Within r²SCAN, Hf2Pd3Au4 (space group #12) (+2.4% [010] uniaxial strain) is found to have a maximum first-shell bond length around palladium of 2.961 Å and an average lateral strain of -0.957 %.